1. Rb2ZnV2O7 (space group Cc): PBE+U unit cell volume (Z = 4) 1011 Å³
2. WMoO<sub>6</sub> (space group #99): PBE unit cell volume 115.1 Å³, number of formula units Z 1, volume per atom 14.39 Å³
3. Bi3SbSeTe5 (space group Pm): rev-vdW-DF2 unit cell volume 333.5 Å³, number of atoms in the cell 10
4. MnFeGe (space group P4/nmm): r2SCAN unit cell volume (Z = 2) 81.18 Å³
5. CsRbBr<sub>2</sub>F<sub>2</sub> (space group #107): SevenNet-0 (machine-learned potential) unit cell volume 368.2 Å³, number of formula units Z 2, volume per atom 30.68 Å³
6. Ta<sub>2</sub>NbN<sub>3</sub> (space group #187): MACE-MPA-0 (machine-learned potential) unit cell volume 65.37 Å³, number of formula units Z 1, volume per atom 10.90 Å³
7. BaSrZnSeO<sub>6</sub> (space group #216): HSE06 unit cell volume (40 atoms) 485.5 Å³
8. IrRhCo2Al4 (space group P4/mmm): r2SCAN (remark: doubtful) unit cell volume (16 atoms) 199.7 Å³, volume per atom 12.48 Å³
9. Tl2Sc4Zr6N9 (space group P-3m1): r2SCAN unit cell volume (Z = 1) 283.9 Å³
10. LiSnNO (space group Pca21): PBE+D3(BJ) unit cell volume (16 atoms) 210.2 Å³
11. CaLuAlO<sub>4</sub> (space group #12): r2SCAN unit cell volume (28 atoms) 307.2 Å³, volume per atom 10.97 Å³
12. LiGeBiSe<sub>3</sub> (space group #156): r2SCAN unit cell volume 144.2 Å³, number of atoms in the cell 6
13. Sc<sub>2</sub>ZrAs<sub>2</sub>Se<sub>2</sub> (space group #47): PBEsol unit cell volume (Z = 1) 153.2 Å³
14. MnTi6SnO16 (space group Cmm2): r2SCAN+U unit cell volume 504.5 Å³, number of atoms in the cell 48
15. LaPd<sub>2</sub>Ga<sub>3</sub> (space group #191): r2SCAN unit cell volume (Z = 1) 110.0 Å³
16. AlSbSiSe (space group #156): rev-vdW-DF2 unit cell volume (Z = 1) 109.1 Å³
17. Sn<sub>2</sub>ClF<sub>5</sub> (space group #107): LDA unit cell volume 338.7 Å³, number of atoms in the cell 16
18. Ru2P2Se (space group P-3m1): r2SCAN+rVV10 unit cell volume (5 atoms) 79.40 Å³
19. AlB2-type zirconium diboride: optB86b-vdW unit cell volume (3 atoms) 30.71 Å³
20. Ag<sub>5</sub>CuIn<sub>2</sub> (space group #25): PBE unit cell volume 146.0 Å³, number of formula units Z 1, volume per atom 18.26 Å³
21. Ti<sub>4</sub>Zn (space group #139): HSEsol (remark: doubtful: it relaxed to a cell whose proportions differ from the given one's by over 8%) unit cell volume (10 atoms) 162.0 Å³, volume per atom 16.20 Å³
22. Na2TlPSe4 (space group I-42m): r2SCAN unit cell volume (Z = 2) 452.7 Å³, volume per atom 28.29 Å³
23. Ni<sub>5</sub>Cu<sub>3</sub>Zn<sub>3</sub> (space group #1): r2SCAN unit cell volume (Z = 1) 124.8 Å³
24. Y<sub>3</sub>GaN (space group #221): r2SCAN unit cell volume (Z = 1) 106.3 Å³